When YScZnAl (F-43m) is calculated with r²SCAN, the distance to the convex hull is 24 meV per atom, the energy of cohesion is 3.72 eV atom⁻¹, the DOS(EF) is 0.58 per eV per atom, the bare electronic specific heat coefficient γ is 5.48 mJ/(mol K²) and the crystal density is 4.47 g/cm³. When LaSc₃Al₈ (R3m) is calculated with r²SCAN, the distance to the convex hull is 39 meV per atom, the energy of cohesion is 4.22 eV atom⁻¹, the DOS(EF) is 0.58 per eV per atom, the bare electronic specific heat coefficient γ is 16.6 mJ/(mol K²) and the crystal density is 3.53 g/cm³. We ran r²SCAN on Zr₁₃S₂₄ (P1̄) and found that its distance to the convex hull is 16 meV per atom, its energy of cohesion is 5.71 eV atom⁻¹, its DOS(EF) is 0.34 per eV per atom, its bare electronic specific heat coefficient γ is 29.2 mJ/(mol K²) and its crystal density is 3.82 g/cm³. When CaSnIrO₆ (P3̄1c) is calculated with r²SCAN, the phonon contribution to the entropy (T = 50 K) is 13.5 J/(mol K), the phonon contribution to the entropy (T = 100 K) is 44.1 J/(mol K), the phonon contribution to the entropy (T = 200 K) is 112.5 J/(mol K), the phonon contribution to the entropy (T = 298 K) is 173.7 J/(mol K), the phonon contribution to the entropy (T = 600 K) is 306.9 J/(mol K) and the phonon contribution to the entropy (T = 1000 K) is 415.8 J/(mol K). When Sc₃ZrN₄ (Pm3̄m) (element: Zr) is calculated with r²SCAN, harmonic, at constant volume, the harmonic phonon specific heat Cph at 298 K using the r2SCAN functional is 150.4 J/(mol K). We ran r²SCAN on ScMgIn₂ (Cmcm) and found that its distance to the convex hull is 59 meV per atom, its energy of cohesion is 3.01 eV atom⁻¹, its DOS(EF) is 0.34 per eV per atom, its bare electronic specific heat coefficient γ is 3.20 mJ/(mol K²) and its crystal density is 5.63 g/cm³. We ran PBEsol+DMFT on Ti₃SbO₂ (P3̄m1) (at 12 GPa) and found that its Sommerfeld coefficient is 17.058 mJ/(mol K²). When Ba2Pd6ZnBi (C2/m) is calculated with r²SCAN, the distance to the convex hull is 85 meV per atom, the energy of cohesion is 3.77 eV atom⁻¹, the DOS(EF) is 0.43 per eV per atom, the bare electronic specific heat coefficient γ is 10.2 mJ/(mol K²), the crystal density is 8.42 g/cm³ and the formation energy with SOC is -0.513 eV atom⁻¹. We ran r²SCAN on La2Cu7Zn3 (P2/m) and found that its distance to the convex hull is 2 meV per atom, its energy of cohesion is 3.52 eV atom⁻¹, its DOS(EF) is 0.55 per eV per atom, its bare electronic specific heat coefficient γ is 15.6 mJ/(mol K²) and its crystal density is 7.82 g/cm³. We ran PBEsol+DMFT on TiVPt₂Se₈ (P2/m) (constrained to the ZrVPt₂Se₈ lattice) and found that its Sommerfeld coefficient is 37.16 mJ/(mol K²). When ordered Pd₃Ga₀.₅Al₀.₅ (P4/mmm) is calculated with r²SCAN, the distance to the convex hull is 55 meV per atom, the energy of cohesion is 4.40 eV atom⁻¹, the DOS(EF) is 0.77 per eV per atom, the bare electronic specific heat coefficient γ is 7.32 mJ/(mol K²) and the crystal density is 10.47 g/cm³. When BiSb2Se4 (Cmcm) is calculated with r²SCAN+rVV10, the distance to the convex hull is 106 meV per atom, the energy of cohesion is 2.93 eV atom⁻¹, the DOS(EF) is 0.45 per eV per atom, the bare electronic specific heat coefficient γ is 7.49 mJ/(mol K²), the crystal density is 6.68 g/cm³ and the formation energy with SOC is -0.214 eV atom⁻¹. When TiFeSb (F-43m) is calculated with r²SCAN, the heat capacity at constant volume (50 K) is 15.6 J/(mol K), the heat capacity at constant volume (100 K) is 43.2 J/(mol K), the heat capacity at constant volume (200 K) is 64.2 J/(mol K), the heat capacity at constant volume (298 K) is 69.6 J/(mol K), the heat capacity at constant volume (600 K) is 73.5 J/(mol K) and the heat capacity at constant volume (1000 K) is 74.4 J/(mol K). We ran PBEsol+DMFT on In₂CoNiBi₂ (R3m) and found that its Sommerfeld coefficient is 9.126 mJ/(mol K²). When Pt₃AuBi₈ (R3̄) is calculated with r²SCAN, harmonic, at constant volume, the harmonic phonon specific heat Cph at 298 K using the r2SCAN functional is 294 J/(mol K). When LaCo3Ga2 (P6/mmm) is calculated with r²SCAN, the distance to the convex hull is 158 meV per atom, the energy of cohesion is 4.22 eV atom⁻¹, the DOS(EF) is 0.71 per eV per atom, the bare electronic specific heat coefficient γ is 10.02 mJ/(mol K²) and the crystal density is 8.11 g/cm³. We ran PBEsol+DMFT on NbCo₄Ge₅ (P4/mmm) and found that its Sommerfeld coefficient is 33.16 mJ/(mol K²). When HfTiZnC (R3m) is calculated with r²SCAN, the distance to the convex hull is 78 meV per atom, the energy of cohesion is 5.65 eV atom⁻¹, the DOS(EF) is 0.50 per eV per atom, the bare electronic specific heat coefficient γ is 4.76 mJ/(mol K²), the crystal density is 8.51 g/cm³ and the formation energy with SOC is -0.617 eV atom⁻¹. We ran harmonic phonons in HSE06 (as a correction to r²SCAN's) on SrCu2S2 (I41/amd) and found that its S_vib (298 K, HSE06) is 190.5 J/(mol K), its isochoric phonon heat capacity at 298 K (harmonic, HSE06 hybrid functional) is 115.5 J/(mol K), its HSE06 ratio of the top to the bottom of the first phonon gap (1 if gapless) is 1.29, its maximum HSE06 phonon frequency at Γ (no NAC) is 395 cm⁻¹, its wavenumber of the largest imaginary mode at the HSE06 level (written as negative, 0 if absent) is 0 cm⁻¹ and its lowest HSE06 optical phonon frequency at Γ (negative if imaginary) is 40 cm⁻¹. We ran r²SCAN on Hf₂TiCu₂Zn₅ (P4/mbm) and found that its distance to the convex hull is 30 meV per atom, its energy of cohesion is 3.49 eV atom⁻¹, its DOS(EF) is 0.34 per eV per atom, its bare electronic specific heat coefficient γ is 7.9 mJ/(mol K²), its crystal density is 9.39 g/cm³ and its formation energy with SOC is -0.233 eV atom⁻¹. We ran r²SCAN on Sr2Cu4Zn3Ga (P-4m2) and found that its distance to the convex hull is 65 meV per atom, its energy of cohesion is 2.81 eV atom⁻¹, its DOS(EF) is 0.43 per eV per atom, its bare electronic specific heat coefficient γ is 10.2 mJ/(mol K²) and its crystal density is 6.18 g/cm³. When Ti₄S₃O₃ (C2) is calculated with PBEsol+DMFT, the Sommerfeld coefficient is 26.62 mJ/(mol K²). We ran PET-OMAD-S (machine-learned potential) on In₄N₃P (Cm) and found that its lowest q = 0 optical phonon frequency ν_opt (minus sign if imaginary) is 57.86 cm⁻¹, its directionally averaged linear coefficient of thermal expansion (CTE) at 300 K is 4.376 ×10⁻⁶ K⁻¹, its Grüneisen constant γ at 300 K is 0.703, its heat capacity at 300 K under constant pressure is 166.40 J/(mol K) and its standard entropy at 298.15 K is 208.96 J/(mol K). When Sr₃PdAl₃Si₂ (P6̄2m) is calculated with r²SCAN, the distance to the convex hull is 116 meV per atom, the energy of cohesion is 3.75 eV atom⁻¹, the DOS(EF) is 0.40 per eV per atom, the bare electronic specific heat coefficient γ is 8.46 mJ/(mol K²) and the crystal density is 4.13 g/cm³. We ran PBEsol+DMFT on Ni2Pt (P-3m1) and found that its Sommerfeld coefficient is 38.49 mJ/(mol K²). When NbMnRu2 (Fm-3m) is calculated with r²SCAN, the distance to the convex hull is 0.0 meV per atom, the energy of cohesion is 5.88 eV atom⁻¹, the DOS(EF) is 0.77 per eV per atom, the bare electronic specific heat coefficient γ is 7.24 mJ/(mol K²) and the crystal density is 9.82 g/cm³. We ran r²SCAN+rVV10 on AgCoTe₄ (C2/m) and found that its distance to the convex hull is 40 meV per atom, its energy of cohesion is 3.11 eV atom⁻¹, its DOS(EF) is 0.31 per eV per atom, its bare electronic specific heat coefficient γ is 4.38 mJ/(mol K²), its crystal density is 7.53 g/cm³ and its formation energy with SOC is -0.072 eV atom⁻¹. We ran GGA-PBEsol on Ba2AlBiO6 (Fm-3m) and found that its directionally averaged linear coefficient of thermal expansion (CTE) at 300 K is 12.65 ×10⁻⁶ K⁻¹, its Grüneisen constant γ at 300 K is 2.043, its heat capacity at 300 K under constant pressure is 214.3 J/(mol K) and its standard entropy at 298.15 K is 241.7 J/(mol K). When VZrPtS₆ (P3m1) is calculated with PBEsol+DMFT, the Sommerfeld coefficient is 46.251 mJ/(mol K²). When CaMgZn (P2₁/c) is calculated with r²SCAN, the distance to the convex hull is 25 meV per atom, the energy of cohesion is 1.95 eV atom⁻¹, the DOS(EF) is 0.59 per eV per atom, the bare electronic specific heat coefficient γ is 4.14 mJ/(mol K²) and the crystal density is 2.89 g/cm³. When ordered Mg₀.₇₅Zn₀.₂₅O (Pm3̄m) is calculated with harmonic phonons in HSE06 (as a correction to r²SCAN's), the S_vib (298 K, HSE06) is 31.8 J/(mol K), the isochoric phonon heat capacity at 298 K (harmonic, HSE06 hybrid functional) is 38.2 J/(mol K), the HSE06 ratio of the top to the bottom of the first phonon gap (1 if gapless) is 1, the maximum HSE06 phonon frequency at Γ (no NAC) is 538 cm⁻¹, the wavenumber of the largest imaginary mode at the HSE06 level (written as negative, 0 if absent) is 0 cm⁻¹ and the lowest HSE06 optical phonon frequency at Γ (negative if imaginary) is 190 cm⁻¹. We ran r²SCAN on EuRh₂Ga₈ (Pbam) and found that its distance to the convex hull is 0.0 meV per atom, its energy of cohesion is 3.81 eV atom⁻¹, its DOS(EF) is 0.19 per eV per atom, its bare electronic specific heat coefficient γ is 4.8 mJ/(mol K²) and its crystal density is 8.05 g/cm³.